DFT results

1. HCdOF in Pmn21: DFT-LDA unit-cell volume (Z = 2) 88.43 Å³
2. CrRh<sub>2</sub>In in I4/mmm: DFT-LDA conventional cell volume (8 atoms) 114.1 Å³
3. Mn<sub>2</sub>Co<sub>4</sub>GeSi in P4/mmm: GGA-PBE volume of the unit cell (8 atoms) 91.68 Å³
4. cadmium germanium phosphide chalcopyrite: DFT-LDA volume of the unit cell 345.3 Å³, number of formula units Z 4, volume per atom 21.58 Å³
5. layered antiperovskite Li7O2Br3 in I4/mmm: r2SCAN+D4 unit cell volume 330.0 Å³, number of atoms in the cell 24
6. LuScTe<sub>2</sub>BrCl in Pmm2: PET-OMAD-S+D3(BJ) (machine-learned potential) unit cell volume (6 atoms) 169.8 Å³
7. Ga<sub>3</sub>In<sub>2</sub>P<sub>2</sub>Sb<sub>3</sub> in I-4m2: SevenNet-l3i5 (machine-learned potential) unit-cell volume 565.5 Å³, number of atoms in the cell 20
8. MgHg<sub>2</sub>S<sub>3</sub> in P3m1: HSE volume of the conventional unit cell 298.6 Å³, number of formula units Z 2
9. CsGe in P-43n: r²SCAN volume of the conventional unit cell (64 atoms) 2608 Å³
10. PbMn<sub>4</sub>O<sub>5</sub> in R-3m: r2SCAN+U cell volume (hexagonal axes) 363.0 Å³, number of formula units Z 3
11. In<sub>4</sub>NP<sub>3</sub> in Amm2: r2SCAN+rVV10 unit-cell volume (Z = 2) 363.5 Å³
12. Mg<sub>2</sub>Cd<sub>3</sub>S<sub>5</sub> in R3m: MS1 unit-cell volume (hexagonal axes) 736.6 Å³, number of formula units Z 3, volume per atom 24.55 Å³
13. Si<sub>9</sub>C<sub>7</sub> in R3m: rev-vdW-DF2 unit cell volume (hexagonal axes) 561.1 Å³, number of atoms in the cell 48, volume per atom 11.69 Å³
14. Hg<sub>4</sub>ZnS<sub>5</sub> in R3m: MACE-MPA-0 (machine-learned potential) unit cell volume (hexagonal axes) 771.0 Å³, number of formula units Z 3
15. Tl<sub>2</sub>BaPb<sub>2</sub>Te<sub>4</sub> in C2/m: GGA-PBEsol cell volume V (Z = 2) 642.4 Å³, volume per atom 35.69 Å³
16. Ni<sub>2</sub>PAs in P-6m2: GGA-PBEsol volume of the conventional unit cell 52.02 Å³, number of formula units Z 1